{"formula": "In₂CaS₄", "sg": "No. 164", "case": "gap: own, wavelength: 589, thickness: 500", "xc": "r2SCAN with independent particles and LDA's gap, at 589 nm", "real refractive index (589 nm)": 2.76, "Δn(589 nm)": 0.140}
{"formula": "NbOBr₂", "sg": "No. 8", "case": "gap: HSE06, wavelength: 589, thickness: 500", "xc": "r2SCAN with independent particles and HSE06's gap, at 589 nm", "real refractive index (589 nm)": 2.65, "Δn(589 nm)": 0.636}